Calculated properties

S vacancy in La4Si2O7S3 [I41/amd] (site 4a at 0 0.75 0.12) was studied in HSE06 (remark: further charges may be stable), where its (+/2+) charge transition level above the VBM equals 2.65 eV, its (+/2+) charge transition level below the CBM equals 1.09 eV, its (0/+) charge transition level above the VBM equals 3.42 eV and its (0/+) charge transition level below the CBM equals 0.32 eV.